| formula | space group | theory | elastic constant C$_{24}$ [GPa] | elastic constant C$_{25}$ [GPa] | elastic constant C$_{26}$ [GPa] | elastic constant C$_{34}$ [GPa] | elastic constant C$_{35}$ [GPa] | elastic constant C$_{36}$ [GPa] |
|---|---|---|---|---|---|---|---|---|
| triclinic MgNiCo$_{2}$O$_{6}$ | P$\bar{1}$ | r²SCAN+U | 24.6 | -1.0 | -0.2 | 44.7 | -5.9 | -2.6 |